{"formula": "rhombohedral Pb1 S2 Zn1", "sg": "R-3m", "xc": "HSE", "unit cell volume (hexagonal axes, Z = 3) [Å³]": 252.7}
{"formula": "rock salt ZnO", "sg": "Fm-3m", "xc": "GGA-PBE", "unit cell volume (Z = 4) [Å³]": 81.65, "volume per atom [Å³]": 10.21}